Computed values

Crystal; Space group; Functional; Spin-orbit-corrected cohesive energy E_coh [eV/atom]
PtC8H12S4; P-1; r2SCAN+rVV10; 4.42
HfVIrAl; F-43m; r²SCAN; 6.00
K2HfCl8; C2/m; r2SCAN+rVV10; 3.55
K2Os3WO12; Cm; r²SCAN; 5.30
hafnium disulfide; P63/mmc; r2SCAN+rVV10; 5.93
Rb5IrO6; C2/m; r²SCAN; 3.56
Cu3Ti2Ta2O12; C2/m; r²SCAN; 6.10
Mg2ScTaO6; R3; r²SCAN; 6.47
calcium heptafluorotantalate; P21/m; r²SCAN; 5.53
Ca2Rh3Ir; R-3m; r²SCAN; 4.86